DFT results

Zr2Ti2Fe2As3 in Amm2 was studied in PET-OMat-S (machine-learned potential) (remark: doubtful: it relaxed to a cell whose proportions differ from the given one's by over 8%), where its unit cell volume equals 286.2 Å³ and its number of atoms in the cell equals 18.
Within LDA, Nb$_{5}$Sn in No. 65 is found to have a unit cell volume of 214.6 Å³ and a number of formula units Z of 2.
Nb$_{3}$Ni$_{2}$AgAl$_{15}$ in No. 8 was studied in HSE06, where its unit cell volume equals 671.5 Å³ and its number of atoms in the cell equals 42.
Sc6Co16Si7 in Fm-3m was studied in r²SCAN, where its unit cell volume equals 1467 Å³ and its number of atoms in the cell equals 116.
CsZnGa$_{6}$ in No. 166 was studied in r²SCAN, where its unit cell volume (hexagonal axes) equals 1113 Å³, its number of formula units Z equals 6 and its volume per atom equals 23.18 Å³.
Sc$_{6}$Ga$_{2}$O in No. 164 was studied in r2SCAN+rVV10, where its unit cell volume (9 atoms) equals 165.2 Å³.
SrLa$_{12}$Sn$_{2}$MoO$_{24}$ in No. 2 was studied in r²SCAN, where its unit cell volume equals 692.0 Å³ and its number of atoms in the cell equals 40.
Within rVV10, GaAlNSb in No. 160 is found to have a unit cell volume (hexagonal axes, Z = 3) of 234.8 Å³.